compound & space group & functional & result \\
\hline
β-Al$_2$TiO$_5$ & #63 & PBE0 & cell volume (32 atoms) 323.2 Å³; volume per atom 10.10 Å³ \\
In4Ga3As7 & R3m & DFT (PBEsol) & cell volume (hexagonal axes, 42 atoms) 1085 Å³; volume per atom 25.83 Å³ \\
Y$_2$MoN$_4$ & #62 & r2SCAN meta-GGA & cell volume 414.4 Å³; number of formula units Z 4 \\
Ba$_3$SrIr$_2$O$_9$ & #164 & r2SCAN meta-GGA & cell volume (15 atoms) 236.8 Å³; volume per atom 15.79 Å³ \\
BiAsSe2Te & R3m & PET-OMAD-S+D3(BJ) (machine-learned potential) & cell volume (hexagonal axes, Z = 3) 376.9 Å³ \\
Sc$_3$Ni$_2$Pd & #123 & r2SCAN meta-GGA & cell volume (6 atoms) 98.04 Å³ \\
HgZn$_4$S$_2$Te$_3$ & #160 & MACE-MPA-0 (machine-learned potential) & cell volume (hexagonal axes) 813.6 Å³; number of formula units Z 3; volume per atom 27.12 Å³ \\
AgCu$_2$SbSe$_4$ & #121 & r2SCAN meta-GGA & cell volume 386.4 Å³; number of formula units Z 2; volume per atom 24.15 Å³ \\
PbCdS2 & P4/mmm & DFT (PBEsol) & cell volume 90.91 Å³; number of atoms in the cell 4; volume per atom 22.73 Å³ \\
AlIn3P4 & P-43m & r2SCAN meta-GGA & cell volume 194.2 Å³; number of atoms in the cell 8 \\
LaTeF & #187 & PET-MAD-S 1.6 (machine-learned potential) & cell volume (3 atoms) 72.84 Å³ \\
Eu2(C2O4)(HPO3)2·4H2O & P-1 & r2SCAN meta-GGA & cell volume 324.0 Å³; number of atoms in the cell 30; volume per atom 10.80 Å³ \\
CoFe & P2/c & EAM (force field) & cell volume 90.90 Å³; number of atoms in the cell 8 \\
Ir$_3$AuSn$_4$ & #14 & r2SCAN meta-GGA & cell volume (32 atoms) 643.2 Å³ \\
GaCl$_2$ & #8 & optB88-vdW & cell volume (12 atoms) 347.9 Å³ \\
Na4MgGe2Se6 & C2 & r2SCAN meta-GGA & cell volume (26 atoms) 630.8 Å³ \\
ZrTi2N3 & P-3m1 & DFT (PBEsol) & cell volume 60.76 Å³; number of atoms in the cell 6 \\
half-Heusler LaPdBi & - & r2SCANh & cell volume 330.5 Å³; number of atoms in the cell 12 \\
FeCN$_2$ & #187 & r2SCAN meta-GGA & cell volume 82.08 Å³; number of atoms in the cell 8; volume per atom 10.26 Å³ \\
Ca$_5$Au$_4$In & #123 & r2SCAN meta-GGA & cell volume 244.1 Å³; number of formula units Z 1 \\
Zr$_3$Ge$_3$N$_8$ & #5 & DFT (PBE) & cell volume (28 atoms) 365.0 Å³ \\
double perovskite Y$_2$CoMnO$_6$ & - & DFT (PBE) & cell volume (20 atoms) 221.4 Å³; volume per atom 11.07 Å³ \\
AlBiO$_3$ & #12 & WC & cell volume (Z = 4) 243.9 Å³ \\
Ga$_2$Te$_2$BrI & #8 & r2SCAN+D3(BJ) & cell volume 409.4 Å³; number of formula units Z 2 \\